| Formula | Symmetry | Theory | Optical reflectivity R at 450 nm [%] | Optical reflectivity R at 550 nm [%] | Optical reflectivity R at 633 nm [%] | Optical reflectivity R at 650 nm [%] |
|---|---|---|---|---|---|---|
| tetragonal Si$_3$Sr$_2$Zn$_5$ | P4mm, no. 99 | r2SCAN | 54 | 48 | 48 | 48 |
| orthorhombic Ni$_2$PtW | Pnma, no. 62 | r2SCAN | 62 | 62 | 61 | 61 |